DFT results

## monoclinic As2BiLa4P in No. 10
r2SCAN+rVV10 results
CIE L*: 63
CIELAB a* (+ red, − green): 5
CIELAB b*: -6
C*ab: 8

## rhombohedral Ag6Au8Pt in No. 148
r²SCAN results
ρλ figure of merit along the worst transport axis: 16.6 ×10⁻¹⁶ Ω m²

## tetragonal CrPdPtRh in No. 99
r²SCAN results
size of the spin moment per chromium atom with spin-orbit interaction included: 2.67 Bohr magnetons

## wurtzstannite Cu2Se4SiZn, T = 600 K
r²SCAN results
lattice thermal conductivity κL of an individual 100 nm crystallite along the a axis: 1.4 W/m-K
lattice thermal conductivity along the b axis within a single 100 nm grain: 1.1 W/m-K
lattice thermal conductivity along the c axis within a single 100 nm grain: 1.4 W/m-K